First-principles data

La2CoIrO6 [P21/c, #14] by PBE+U → density 8.07 g/cm^3, density of states at the Fermi level 0.60 per eV per atom
Zn7Ga11Sn7P25 [P1, #1] by r²SCAN → density 4.37 g/cm^3, E_hull (compound itself excluded from the hull) 7 meV atom⁻¹, cohesive energy (E_coh) 3.36 eV per atom
KNa2Cu3As2 [R-3m] by r²SCAN → density 4.29 g/cm^3, E_hull (compound itself excluded from the hull) -29 meV atom⁻¹, cohesive energy (E_coh) 2.97 eV per atom
LuVGe [I4/mmm, #139] by r²SCAN → density 9.03 g/cm^3, cohesive energy (E_coh) 4.89 eV per atom, density of states at the Fermi level 0.707 per eV per atom
Ti2TaNb [Cmmm, #65] by r²SCAN → density 8.65 g/cm^3, E_hull (compound itself excluded from the hull) 59 meV atom⁻¹, cohesive energy (E_coh) 5.88 eV per atom, density of states at the Fermi level 1.30 per eV per atom
FeO(SO4) [C2/c, #15] by r²SCAN → density 3.45 g/cm^3, cohesive energy (E_coh) 4.45 eV per atom
cubic antiperovskite Ca3GeO [Pm-3m] by GGA-PBE → density 3.27 g/cm^3, E_hull (compound itself excluded from the hull) -12 meV atom⁻¹, cohesive energy (E_coh) 4.08 eV per atom, density of states at the Fermi level 0.00 per eV per atom
NaCu3Mg4O12 [Im-3, #204] by r²SCAN → density 3.94 g/cm^3, E_hull (compound itself excluded from the hull) 248 meV atom⁻¹, cohesive energy (E_coh) 4.02 eV per atom
NbNiB [Pnma] by GGA-PBE → density 8.10 g/cm^3, cohesive energy (E_coh) 6.59 eV per atom, density of states at the Fermi level 0.17 per eV per atom
Ca2Nb2O7 [Cc] by r²SCAN → density 4.39 g/cm^3, cohesive energy (E_coh) 6.52 eV per atom [observed: Ca2Nb2O7 (P21): density = 4.39 g/cm³]
rhombohedral vanadium triiodide by r2SCAN+rVV10 → density 5.13 g/cm^3, cohesive energy (E_coh) 3.01 eV per atom [observed: density = 5140 kg/m³ (hexagonal)]
Ba3Co3O8 [Amm2, #38] by r2SCAN+U → density 5.96 g/cm^3
CsScHfO4 [I-4, #82] by r²SCAN → density 4.18 g/cm^3, E_hull (compound itself excluded from the hull) 158 meV atom⁻¹, cohesive energy (E_coh) 6.40 eV per atom
Pr2Lu4O9 [C2/m, #12] by GGA-PBE → density 8.70 g/cm^3, E_hull (compound itself excluded from the hull) 50 meV atom⁻¹
Ca2CuO2Br2 [I4/mmm, #139] by r2SCAN+rVV10 → density 4.38 g/cm^3, E_hull (compound itself excluded from the hull) -16 meV atom⁻¹, cohesive energy (E_coh) 4.66 eV per atom
LiNi3B2 [P6222, #180] by r²SCAN → density 5.97 g/cm^3, E_hull (compound itself excluded from the hull) -28 meV atom⁻¹, cohesive energy (E_coh) 5.00 eV per atom, density of states at the Fermi level 0.23 per eV per atom
B2 CuZn by r²SCAN → density 8.61 g/cm^3, E_hull (compound itself excluded from the hull) 2 meV atom⁻¹, cohesive energy (E_coh) 2.79 eV per atom, density of states at the Fermi level 0.23 per eV per atom [observed: density = 8.32 g/cm³ (zhanghengite, calculated from X-ray cell)]
Mn3ScO6 [P1, #1] by r2SCAN+U+rVV10 → density 4.79 g/cm^3, E_hull (compound itself excluded from the hull) 60 meV atom⁻¹
Dion–Jacobson layered perovskite RbSr2Ta3O10 by r²SCAN → density 6.78 g/cm^3, cohesive energy (E_coh) 6.72 eV per atom
Ba2Sr2Fe3O8 [I4/mmm, #139] by r²SCAN → density 5.69 g/cm^3, E_hull (compound itself excluded from the hull) 17 meV atom⁻¹, cohesive energy (E_coh) 5.37 eV per atom
La2Mg3Bi4 [P-3m1, #164] by GGA-PBE → density 6.43 g/cm^3, E_hull (compound itself excluded from the hull) 18 meV atom⁻¹, cohesive energy (E_coh) 3.14 eV per atom
Ca4OCl6 [R3m, #160] by GGA-PBE → density 2.22 g/cm^3, cohesive energy (E_coh) 4.17 eV per atom
TmYBC2 [I4mm, #107] by r²SCAN → density 6.92 g/cm^3, E_hull (compound itself excluded from the hull) 9 meV atom⁻¹, density of states at the Fermi level 0.42 per eV per atom
RuBe2 [P-62m, #189] by r²SCAN → density 6.94 g/cm^3, cohesive energy (E_coh) 5.06 eV per atom, density of states at the Fermi level 0.10 per eV per atom
CdAl2SeS3 [R-3m] by r²SCAN → density 3.99 g/cm^3, E_hull (compound itself excluded from the hull) 42 meV atom⁻¹, cohesive energy (E_coh) 3.88 eV per atom
palmierite-type strontium phosphate by r²SCAN → density 4.52 g/cm^3, E_hull (compound itself excluded from the hull) -48 meV atom⁻¹, cohesive energy (E_coh) 5.85 eV per atom [observed: density = 4.53 g/cm³ (trigonal)]
Na2CoIrS4 [P2/m] by r2SCAN+rVV10 → density 5.27 g/cm^3, E_hull (compound itself excluded from the hull) 18 meV atom⁻¹, cohesive energy (E_coh) 4.23 eV per atom
Ta2MoCo3 [R-3m, #166] by GGA-PBE → density 12.75 g/cm^3, E_hull (compound itself excluded from the hull) 72 meV atom⁻¹, cohesive energy (E_coh) 6.42 eV per atom, density of states at the Fermi level 1.04 per eV per atom
Cs2KTbCl6 [Fm-3m] by r2SCAN0 → density 3.20 g/cm^3, E_hull (compound itself excluded from the hull) 10 meV atom⁻¹
cobalt phosphosulfide (CoPS) [Pmn21, #31] by r²SCAN → density 5.02 g/cm^3, E_hull (compound itself excluded from the hull) -90 meV atom⁻¹, cohesive energy (E_coh) 4.30 eV per atom [observed: CoPS (pyrite-type derivative): density = 5.08 g/cm³ (298 K, tetragonal, X-ray density)]
V2WGaB5 [P-6m2, #187] by GGA-PBE → density 7.91 g/cm^3, E_hull (compound itself excluded from the hull) 23 meV atom⁻¹, cohesive energy (E_coh) 6.45 eV per atom, density of states at the Fermi level 0.41 per eV per atom
FeTaCl7 [P42/mmc] by r2SCAN+rVV10 → density 3.43 g/cm^3, E_hull (compound itself excluded from the hull) 54 meV atom⁻¹, cohesive energy (E_coh) 3.93 eV per atom